DFT results

When NaCdP (space group P63/mmc) is calculated with GAM, the second-order elastic constant C$_{13}$ is 8.07 GPa, the second-order elastic constant C$_{33}$ is 23.43 GPa, the second-order elastic constant C$_{44}$ is 9.85 GPa, the ν (Hill average) is 0.271, the longitudinal wave speed c$_{L}$ in a polycrystal is 3.641 km/s and the polycrystalline shear wave velocity is 2.040 km/s.
We ran HSE06+D3 on GeAsS3Cl (space group C2/m) and found that its total magnetic moment per atom is 0.00 μB/atom.
We ran r2SCAN+rVV10 on AgMg$_{2}$GaSe$_{4}$ (space group #121) (remark: without LO-TO splitting) and found that its maximum zone-center phonon frequency (no LO-TO splitting) is 288 cm⁻¹.
We ran r2SCAN+rVV10 on Cs$_{2}$NaHoI$_{6}$ (space group #87) and found that its valence-band separation E$_{v1}$ − E$_{v2}$ is 0.00 eV.
We ran DFT-r2SCAN on Ho$_{5}$Re$_{2}$O$_{12}$ (space group #12) and found that its bulk-to-shear modulus ratio is 2.22, its P-wave velocity V$_{P}$ is 5.62 km/s, its transverse speed of sound is 2.98 km/s, its mean sound velocity v$_{m}$ is 3.33 km/s, its Debye temperature θ$_{D}$ is 424 K and its minimum phonon thermal conductivity is 1.2 W/m-K.
We ran mBJ on Sr$_{2}$NiWO$_{6}$ (space group #87) (+2% uniaxial strain along [001], other dimensions held) and found that its total magnetic moment per atom is 0.20 μB/atom.
We ran DFT-r2SCAN on AgMg$_{2}$GaS$_{4}$ (space group #121) and found that its calculated bandgap is 2.62 eV.
We ran DFT-r2SCAN on GeSiCSn (space group #156) and found that its a is 3.715 Å, its c lattice constant is 6.182 Å, its density is 5.202 g/cm3 and its average nearest-neighbour interatomic distance is 2.102 Å.